Calculated properties

compound  space group  functional  result
FeAs2O4  No. 135  r²SCAN+U  conventional cell volume 408.8 Å³; number of atoms in the cell 28
CmTiO3Cl  No. 12  r2SCAN  conventional cell volume 376.6 Å³; number of atoms in the cell 24
Ba2ZrSnO6  No. 225  SevenNet-0 (machine-learned potential)  conventional cell volume (40 atoms) 600.4 Å³
TbSmFe2B8  I4/mmm  PBE  conventional cell volume (Z = 4) 496.3 Å³
δ-HfN  -  PBEsol  conventional cell volume (Z = 4) 90.93 Å³; volume per atom 11.37 Å³
Ta3BC2  No. 63  r2SCAN  conventional cell volume 269.3 Å³; number of atoms in the cell 24
(C3N3Cl3)(Cl2)2  Cm  r²SCAN+D4  conventional cell volume 526.2 Å³; number of formula units Z 2
NdRu2CP  Cmcm  PET-OMat-S (machine-learned potential)  conventional cell volume 306.6 Å³; number of formula units Z 4; volume per atom 15.33 Å³
SrSnO2  P4mm  LDA  conventional cell volume 63.53 Å³; number of atoms in the cell 4
Sn2Te3  No. 62  r2SCAN  conventional cell volume (Z = 4) 685.0 Å³
Mg2ZrPt3  P4/mmm  PBEsol  conventional cell volume 96.79 Å³; number of atoms in the cell 6
MgHg3S2Se2  R3m  HSEsol  conventional cell volume (hexagonal axes) 499.5 Å³; number of formula units Z 3; volume per atom 20.81 Å³
PtCu2Al  No. 216  PBEsol  conventional cell volume 207.2 Å³; number of atoms in the cell 16
TiNbCN  No. 123  PBE  conventional cell volume (4 atoms) 41.79 Å³
C4H4O3N2  P212121  r²SCAN+rVV10  conventional cell volume (52 atoms) 485.2 Å³; volume per atom 9.330 Å³
Rb3La2AuS4  No. 166  r2SCAN  conventional cell volume (hexagonal axes) 970.5 Å³; number of atoms in the cell 30; volume per atom 32.35 Å³